Calculated properties

GGA-PBEsol predicts that the lutetium silver magnesium sulfide LuAgMgS3 [R3m] has a total spin moment per formula unit of 0.00 μB.
r²SCAN gives the lithium zirconium nitride LiZr3N4 [I4/mmm] a total spin moment per formula unit of 0.00 μB.
r²SCAN+rVV10 predicts that monoclinic NiSe5Ta2 has a total spin moment per formula unit of 0.00 μB.
r²SCAN gives Mn2FeGa [Fm-3m] a total spin moment per formula unit of 0.00 μB.